{"compound": "Ca8Mg8(NO4)(AsO4)7F8", "space_group": "C2", "method": "r2SCAN, harmonic, at constant volume", "harmonic heat capacity at 298 K by r2SCAN [J/(mol K)]": 1178}
{"compound": "Co4CaAs2", "space_group": "No. 136", "method": "PBEsol+DMFT", "electronic heat capacity coefficient γ [mJ/(mol K²)]": 38.766}